DFT results

BaPb2AtF5 (P4/nmm) by r2SCAN meta-GGA => main component V_zz of the EFG tensor at Ba 0.73 ×10²¹ V/m², asymmetry parameter of the electric field gradient at Ba 0.00, magnitude of e²qQ/h at the Ba site 4.15 MHz, Ba NQR frequency ν_NQR (highest line) 2.07 MHz, main component V_zz of the EFG tensor at At 4.40 ×10²¹ V/m², asymmetry parameter of the electric field gradient at At 0.00
Gd4ReBr4 (P4/ncc) by r²SCAN+rVV10 => energy above hull (E_hull) 0.0 meV atom⁻¹, energy of cohesion 4.80 eV/atom, ρ_calc 7.15 g/cm³, ΔE_f with SOC -1.340 eV/atom
Ti2Ni9Rh (P4/mmm) by r2SCAN meta-GGA => DOS at the Fermi level 0.73 per eV per atom
ZnGaAlO4 (Imma), Mg_Ga by r²SCAN with HSE06 band edges (remark: further charges may be stable) => no-phonon line energy for electron trapping by the defect in charge state 0 3.96 eV, structural relaxation energy after a defect of charge 0 captures an electron 1.05 eV, mean phonon energy of the q → q − 1 electron-capture transition with q = 0 67 meV, lower bound on the Huang–Rhys factor S for electron capture in charge state 0 15.7, classical barrier for nonradiative electron capture in the 0 charge state 2.03 eV, emission peak energy for radiative electron capture in charge state 0 2.91 eV